Calculated properties

compound, space group, functional, lowest ω_opt(Γ) (< 0 if imaginary) [cm⁻¹]
AuPtSr4, "P4/mmm, #123", PET-OMat-S (machine-learned potential), 37.97
AlFe6Ge, "P4/mmm, #123", DFT (PBEsol), 157.0